[SCAN] LiCa4Al3N6 in Im-3m, No. 229: cell volume (28 atoms) = 442.3 Å³
[DFT (PBEsol)] MgLaAu2Zn2 in P-3m1, No. 164: cell volume V (6 atoms) = 119.4 Å³